{"compound": "Ta4ZnB", "space_group": "P4/mcc", "method": "r²SCAN", "conventional cell volume (12 atoms) [Å³]": 180.5}